Formula  Symmetry  Functional  Result
WMo  Cmme  PET-OMat-S (machine-learned potential)  unit cell volume 127.9 Å³; number of formula units Z 4; volume per atom 15.99 Å³
Hf$_2$RuGe$_2$  Cmmm  r2SCAN meta-GGA  unit cell volume (10 atoms) 171.1 Å³
RbBrCl2  P4/mmm  r2SCAN meta-GGA  unit cell volume (4 atoms) 147.1 Å³; volume per atom 36.77 Å³
Pb$_2$S$_5$O$_6$(SO$_4$)  P1  DFT (PBE)  unit cell volume 347.4 Å³; number of atoms in the cell 18; volume per atom 19.30 Å³
ordered HgS$_{0.25}$Se$_{0.75}$  C2/m  DFT (PBEsol)  unit cell volume 356.7 Å³; number of atoms in the cell 16
Hf$_3$TiO$_8$  Amm2  DFT (PBEsol)  unit cell volume 253.0 Å³; number of formula units Z 2
HoPdAs  Pnma  r2SCAN meta-GGA  unit cell volume 226.7 Å³; number of atoms in the cell 12; volume per atom 18.89 Å³
Hf₂ZrCrC₄  C2/m  DFT (PBE)  unit cell volume (16 atoms) 188.4 Å³; volume per atom 11.77 Å³
delafossite CuScO2  R-3m  DFT (PBE)  unit cell volume (hexagonal axes, Z = 3) 156.8 Å³
Y$_3$Co$_4$B$_4$N$_3$  I4/mmm  DFT (PBE)  unit cell volume (Z = 2) 306.3 Å³
MgZnO$_2$  Cm  PET-MAD-S 1.6+D3(BJ) (machine-learned potential)  unit cell volume 280.2 Å³; number of formula units Z 6
Cu$_2$In$_3$  C2/m  PET-MAD-S 1.6 (machine-learned potential)  unit cell volume (Z = 2) 191.7 Å³
CaNi$_3$Ge$_2$  P6$_3$/mmc  r2SCAN meta-GGA  unit cell volume (Z = 2) 186.0 Å³; volume per atom 15.50 Å³
GaBNAs  P3m1  r2SCAN meta-GGA  unit cell volume 50.97 Å³; number of atoms in the cell 4
ThGeO4  I41/amd  DFT (PBEsol)  unit cell volume 342.1 Å³; number of formula units Z 4
CoGe  Pm-3m  DFT (PBEsol)  unit cell volume 23.94 Å³; number of atoms in the cell 2